Computed values

Compound & Symmetry & Theory & Result \\
\hline
PtSnF6 & R-3 & r²SCAN & volume of the unit cell (hexagonal axes, Z = 3) 344.4 Å³ \\
CaCo$_{2}$Si$_{2}$ & I4/mmm, tetragonal & HSEsol & volume of the unit cell 142.8 Å³; number of atoms in the cell 10; volume per atom 14.28 Å³ \\
C$_{7}$H$_{3}$FIN & P$\bar{1}$, triclinic & r²SCAN+rVV10 & volume of the unit cell 732.7 Å³; number of formula units Z 4 \\
Mo2Ir5Pt & Amm2 & MACE-MPA-0 (machine-learned potential) & volume of the unit cell 233.4 Å³; number of atoms in the cell 16; volume per atom 14.59 Å³ \\
Zr2V3Ni & R-3m & r²SCAN & volume of the unit cell (hexagonal axes, Z = 3) 287.3 Å³ \\
Y$_{3}$Cu$_{2}$Au & P4/mmm, tetragonal & WC & volume of the unit cell (Z = 1) 124.0 Å³; volume per atom 20.66 Å³ \\
RuAl$_{5}$ & Pmmm, orthorhombic & mBEEF & volume of the unit cell 88.57 Å³; number of formula units Z 1 \\
molybdenum borocarbide & Cmcm, orthorhombic & PBE & volume of the unit cell 166.7 Å³; number of formula units Z 4; volume per atom 10.42 Å³ \\
GaAl$_{3}$O$_{6}$ & Cm, monoclinic & PET-MAD-S 1.6 (machine-learned potential) & volume of the unit cell 193.8 Å³; number of formula units Z 2 \\
La$_{2}$PtSi$_{2}$Ge & Pmm2, orthorhombic & PBEsol & volume of the unit cell 130.3 Å³; number of atoms in the cell 6 \\
niobium pentoxide & Cmmm, orthorhombic & PET-OMAD-S (machine-learned potential) & volume of the unit cell 192.7 Å³; number of atoms in the cell 14 \\
Ti$_{6}$Sb$_{2}$O & P$\bar{3}$m1, trigonal & r²SCAN & volume of the unit cell (9 atoms) 143.1 Å³ \\
AlGaCO & R3m & PBE & volume of the unit cell (hexagonal axes) 149.4 Å³; number of atoms in the cell 12; volume per atom 12.45 Å³ \\
Sr$_{3}$In$_{2}$Cl$_{8}$ & C2/m, monoclinic & r²SCAN+rVV10 & volume of the unit cell (26 atoms) 908.2 Å³ \\
potassium nitrate & Pmmn, orthorhombic & r²SCAN & volume of the unit cell (Z = 2) 136.2 Å³; volume per atom 13.62 Å³ \\
Ca$_{2}$Cl$_{3}$F & C2/m, monoclinic & r²SCAN+rVV10 & volume of the unit cell 548.6 Å³; number of atoms in the cell 24 \\
Cs2AgVS4 & Fddd & r²SCAN+D3 & volume of the unit cell (64 atoms) 1953 Å³ \\
CaLaCuSi$_{3}$ & Fmmm, orthorhombic & r²SCAN & volume of the unit cell 1006 Å³; number of atoms in the cell 48 \\
ZnSiN2 & R3m & r²SCAN+D3(BJ) & volume of the unit cell (hexagonal axes) 124.4 Å³; number of formula units Z 3 \\
K$_{2}$CePaSe$_{4}$ & P2/m, monoclinic & r²SCAN+rVV10 & volume of the unit cell (8 atoms) 243.0 Å³; volume per atom 30.38 Å³ \\
Ti$_{4}$PdZn$_{3}$ & Pmma, orthorhombic & r²SCAN & volume of the unit cell 247.0 Å³; number of formula units Z 2 \\
rock-salt yttrium monosulfide & - & PBE & volume of the unit cell 168.3 Å³; number of atoms in the cell 8; volume per atom 21.04 Å³ \\
zinc sulfide & P3m1, trigonal & r²SCAN & volume of the unit cell 313.2 Å³; number of formula units Z 8 \\
SmTiO$_{3}$Cl & C2/m, monoclinic & HSE06 & volume of the unit cell 372.7 Å³; number of formula units Z 4 \\